Computed values

We ran r²SCAN on tetragonal Cs2MoF5 (#123) (-1.5% equibiaxial strain in (001)) (remark: not the ground state) and found that its lowest optical phonon at the zone centre (negative if imaginary) is 50.60 cm⁻¹. We ran r²SCAN on monoclinic silicon(IV) oxide (#14) (calculated at 300 K) and found that its median speed (heat carriers) is 3.7 km/s. We ran r²SCAN on HfGe2 (Fddd) and found that its elastic constant (C44) is 62.3 GPa, its elastic constant (C55) is 85.5 GPa and its elastic constant (C66) is 92.6 GPa. We ran HSE on the (102) surface of LaZn2PN4 (I-42m) (ending in N over N and LaZn2P, from the bulk band edges) and found that its surface electron affinity is 1.6 eV.